Computed values

formula  symmetry  functional  result
Sr3Cr2O6  I4/mmm  r2SCAN+U  electric field gradient V<sub>zz</sub> at Cr 6.88 ×10²¹ V/m²; quadrupole asymmetry parameter for chromium 0.00; absolute value of eQV_zz/h at the chromium nucleus 25.0 MHz; highest nuclear quadrupole resonance frequency of chromium 12.5 MHz
orthorhombic Sn<sub>3</sub>InTi<sub>12</sub>  Pmmm, no. 47  r²SCAN  electric field gradient V<sub>zz</sub> at In -0.09 ×10²¹ V/m²; quadrupole asymmetry parameter for indium 0.25; absolute value of eQV_zz/h at the indium nucleus 1.66 MHz; highest nuclear quadrupole resonance frequency of indium 0.275 MHz